{"compound": "amorphous Hf–Y–Si–O–N (26.9 at.% Hf, 5.5 at.% Y, 4 at.% Si, 50.9 at.% O and 12.7 at.% N)", "method": "r²SCAN+rVV10", "remark": "a learned potential made the glass", "optical dielectric constant": 4.65, "static permittivity εs": 19.8}
{"compound": "amorphous As₁₆Se₄₈S₂₆Te₁₀", "method": "r²SCAN+rVV10", "remark": "a learned potential made the glass", "optical dielectric constant": 7.76, "static permittivity εs": 11.5}
{"compound": "amorphous Zn–Ge–W–Al–O (18.9 at.% Zn, 10.6 at.% Ge, 6.4 at.% W, 1.9 at.% Al and 62.2 at.% O)", "method": "r²SCAN+rVV10", "remark": "a learned potential made the glass", "optical dielectric constant": 3.50, "static permittivity εs": 10.9}
{"compound": "amorphous GaGeSe (atomic ratio Ga:Ge:Se = 19:28:53)", "method": "r²SCAN+rVV10", "remark": "a learned potential made the glass", "optical dielectric constant": 9.38, "static permittivity εs": 18.4}
{"compound": "amorphous Si37Ta34Hf29 oxide", "method": "r²SCAN+rVV10", "remark": "a learned potential made the glass", "optical dielectric constant": 3.22, "static permittivity εs": 9.30}
{"compound": "amorphous Sn–In–Ga–Zn–O (20.8 at.% Sn, 7.3 at.% In, 5.1 at.% Ga, 3.3 at.% Zn and 63.5 at.% O)", "method": "r²SCAN+rVV10", "remark": "a learned potential made the glass", "optical dielectric constant": 4.27, "static permittivity εs": 15.3}
{"compound": "amorphous Hf–Ta–Al–Zr–O (11.8 at.% Hf, 9.5 at.% Ta, 5.9 at.% Al, 5.6 at.% Zr and 67.3 at.% O)", "method": "r²SCAN+rVV10", "remark": "a learned potential made the glass", "optical dielectric constant": 4.24, "static permittivity εs": 18.0}
{"compound": "amorphous Si–Al–Zr–O–N (22.5 at.% Si, 11.7 at.% Al, 4.7 at.% Zr, 39.8 at.% O and 21.4 at.% N)", "method": "r²SCAN+rVV10", "remark": "a learned potential made the glass", "optical dielectric constant": 3.35, "static permittivity εs": 8.80}
{"compound": "amorphous Si94Ca6 oxynitride with 80% N", "method": "r²SCAN+rVV10", "remark": "a learned potential made the glass", "optical dielectric constant": 3.77, "static permittivity εs": 8.69}
{"compound": "amorphous Si–Ti–La–Zr–O (17.5 at.% Si, 8.6 at.% Ti, 6.2 at.% La, 2.1 at.% Zr and 65.6 at.% O)", "method": "r²SCAN+rVV10", "remark": "a learned potential made the glass", "optical dielectric constant": 3.26, "static permittivity εs": 11.7}
{"compound": "amorphous Zn–Ge–W–In–O (15.3 at.% Zn, 10.9 at.% Ge, 7.3 at.% W, 2.9 at.% In and 63.5 at.% O)", "method": "r²SCAN+rVV10", "remark": "a learned potential made the glass", "optical dielectric constant": 3.62, "static permittivity εs": 11.2}
{"compound": "amorphous Al–P–Si–La–O (20 at.% Al, 8.6 at.% P, 4.6 at.% Si, 2.5 at.% La and 64.3 at.% O)", "method": "r²SCAN+rVV10", "remark": "a learned potential made the glass", "optical dielectric constant": 2.63, "static permittivity εs": 7.21}